With r2SCAN, we obtain for a (110)-oriented tetragonal Ta₂WSi surface (P4₂/nbc) a surface energy of 2.6 J/m2.

With r2SCAN+rVV10, we obtain for a (100)-oriented tetragonal ordered Ge₀.₅Si₀.₅S₂ surface (I4̄) (remark: may be polar) a surface energy of 0.8 J/m2.

With r2SCAN, we obtain for a (112̄0)-oriented rhombohedral LaAlO₃ surface a surface energy of 1.5 J/m2.

Calculations on a (110)-oriented monoclinic Ta₃GaSi₅ surface (C2) with r2SCAN yield a surface energy of 2.3 J/m2.

With r2SCAN, we obtain for a (131)-oriented orthorhombic Mo₃NiPt₂ surface (Cmmm) a surface energy of 2.4 J/m2.

With PBEsol, we obtain for a (010)-oriented orthorhombic Cd₂HgS₂Se surface (Imm2) (8.4 Å film) a surface energy of 0.3 J/m2.

Calculations on a (102̄)-oriented monoclinic Ni₃IrGe₄ surface (Pm) (no spin) with r2SCAN yield a surface energy of 1.7 J/m2.

Calculations on a (112)-oriented tetragonal SmPt₂Ge₂ surface (P4/nmm) with r2SCAN yield a surface energy of 1.1 J/m2.

Calculations on the (001) surface of Na2MgPb (P4/nmm) with r2SCAN (remark: perhaps lowered by a distortion) yield a surface energy of 0.4 J/m2.

Calculations on the (10-10) surface of CaPt2Si (P6222) with r2SCAN yield a surface energy of 1.4 J/m2.

With r2SCAN, we obtain for a (110)-oriented monoclinic BaGd₇Sc₇HfO₁₆ surface (Cm) (remark: may be polar) a surface energy of 0.9 J/m2.

With r2SCAN+rVV10, we obtain for a (100)-oriented orthorhombic BiInTe surface (Pnma) (InTe termination above Bi) a surface energy of 0.5 J/m2.